DFT results

Q: What does DFT (r2SCAN) give for BiF$_{4}$ [I4$_{1}$/amd]?
A: The permittivity at 633 nm (ε1) is 2.0 and the permittivity at 633 nm (ε2) is 0.03.

Task: estimate the DFT (r2SCAN) result for Ta3RuRh2 [Imma].
Answer: permittivity at 633 nm (ε1) 8.7 and permittivity at 633 nm (ε2) 22

Q: What does DFT (r2SCAN) give for Ca$_{2}$ScMgO [P4/mmm]?
A: The permittivity at 633 nm (ε1) is -1.1 and the permittivity at 633 nm (ε2) is 9.4.

Q: What does DFT (r2SCAN) give for Sn$_{5}$AsP$_{4}$ [Immm]?
A: The permittivity at 633 nm (ε1) is 10 and the permittivity at 633 nm (ε2) is 43.

Q: What does DFT (r2SCAN) give for La$_{2}$RuIr$_{3}$ [P6$_{3}$/mmc]?
A: The permittivity at 633 nm (ε1) is -3.1 and the permittivity at 633 nm (ε2) is 33.

Q: What does DFT (r2SCAN) give for CuNi4La2B4 [C2/m, no. 12]?
A: The permittivity at 633 nm (ε1) is 2.9 and the permittivity at 633 nm (ε2) is 20.

Q: What does DFT (r2SCAN) give for ScNi$_{4}$Ga [Cmmm]?
A: The permittivity at 633 nm (ε1) is -7.3 and the permittivity at 633 nm (ε2) is 20.

Q: What does DFT (r2SCAN) give for Hf$_{2}$Ga$_{2}$Al [Fdd2]?
A: The permittivity at 633 nm (ε1) is 3.9 and the permittivity at 633 nm (ε2) is 21.

Task: estimate the DFT (r2SCAN) result for La2NiGa3 [Cm].
Answer: permittivity at 633 nm (ε1) 4.2 and permittivity at 633 nm (ε2) 23

Q: What does DFT (r2SCAN) give for rock-salt PaP?
A: The permittivity at 633 nm (ε1) is 1.6 and the permittivity at 633 nm (ε2) is 6.0.

Q: What does DFT (r2SCAN) give for La$_{2}$CS [R$\bar{3}$m]?
A: The permittivity at 633 nm (ε1) is 5.6 and the permittivity at 633 nm (ε2) is 5.9.

Q: What does DFT (r2SCAN) give for Y$_{3}$GeS$_{2}$ [P$\bar{3}$m1]?
A: The permittivity at 633 nm (ε1) is 3.1 and the permittivity at 633 nm (ε2) is 9.7.

Q: What does DFT (r2SCAN) give for Pd$_{6}$Ag$_{2}$Sn [C2/m]?
A: The permittivity at 633 nm (ε1) is -8.4 and the permittivity at 633 nm (ε2) is 18.

Task: estimate the DFT (r2SCAN) result for Hf$_{2}$Au$_{6}$Ga [C2/m].
Answer: permittivity at 633 nm (ε1) 0.39 and permittivity at 633 nm (ε2) 22

Task: estimate the DFT (r2SCAN) result for Y$_{4}$PSe$_{3}$ [I4/mmm].
Answer: permittivity at 633 nm (ε1) -2.4 and permittivity at 633 nm (ε2) 1.7

Task: estimate the DFT (r2SCAN) result for Pt$_{4}$Cu$_{3}$Ga$_{2}$ [C2/m].
Answer: permittivity at 633 nm (ε1) -10 and permittivity at 633 nm (ε2) 19

Task: estimate the DFT (r2SCAN) result for BaCu5As3 [Cmcm].
Answer: permittivity at 633 nm (ε1) 8.4 and permittivity at 633 nm (ε2) 10

Task: estimate the DFT (r2SCAN) result for AgAl$_{7}$ [R$\bar{3}$m].
Answer: permittivity at 633 nm (ε1) -49 and permittivity at 633 nm (ε2) 29

Q: What does DFT (r2SCAN) give for Ta$_{6}$ReTc [I4/mmm]?
A: The permittivity at 633 nm (ε1) is -2.1 and the permittivity at 633 nm (ε2) is 22.

Task: estimate the DFT (r2SCAN) result for VCrIrPt [Pmmm].
Answer: permittivity at 633 nm (ε1) 9.0 and permittivity at 633 nm (ε2) 36

Task: estimate the DFT (r2SCAN) result for ZrCuAl2 [R-3m].
Answer: permittivity at 633 nm (ε1) 2.3 and permittivity at 633 nm (ε2) 24

Task: estimate the DFT (r2SCAN) result for Nb$_{4}$VMo$_{5}$ [P4/mmm].
Answer: permittivity at 633 nm (ε1) -2.4 and permittivity at 633 nm (ε2) 22

Task: estimate the DFT (r2SCAN) result for SrRhPtGe$_{2}$ [I$\bar{4}$m2].
Answer: permittivity at 633 nm (ε1) -0.93 and permittivity at 633 nm (ε2) 14

Task: estimate the DFT (r2SCAN) result for MgCu$_{6}$Zn$_{6}$ [Immm].
Answer: permittivity at 633 nm (ε1) -23 and permittivity at 633 nm (ε2) 23

Q: What does DFT (r2SCAN) give for triiron silicide [I4/mmm]?
A: The permittivity at 633 nm (ε1) is -10 and the permittivity at 633 nm (ε2) is 27.

Task: estimate the DFT (r2SCAN) result for La$_{3}$MgCu$_{2}$ [P4/mmm].
Answer: permittivity at 633 nm (ε1) -6.3 and permittivity at 633 nm (ε2) 16

Task: estimate the DFT (r2SCAN) result for Mg$_{3}$V$_{2}$Al$_{18}$ [Fd$\bar{3}$m].
Answer: permittivity at 633 nm (ε1) -6.4 and permittivity at 633 nm (ε2) 37

Q: What does r2SCAN+rVV10 give for tellurium [R$\bar{3}$m]?
A: The permittivity at 633 nm (ε1) is -32 and the permittivity at 633 nm (ε2) is 2.4.

Q: What does DFT (r2SCAN) give for CaGa$_{6}$Al$_{2}$ [Immm]?
A: The permittivity at 633 nm (ε1) is -7.5 and the permittivity at 633 nm (ε2) is 40.

Task: estimate the DFT (r2SCAN) result for D03 YMg$_{3}$.
Answer: permittivity at 633 nm (ε1) -2.5 and permittivity at 633 nm (ε2) 20

Task: estimate the DFT (r2SCAN) result for Sr$_{2}$Pd$_{5}$Cu$_{2}$Sb [P4/mbm].
Answer: permittivity at 633 nm (ε1) 0.80 and permittivity at 633 nm (ε2) 24

Task: estimate the DFT (r2SCAN) result for Sc$_{4}$RuZnGa$_{2}$ [R$\bar{3}$m].
Answer: permittivity at 633 nm (ε1) 5.2 and permittivity at 633 nm (ε2) 16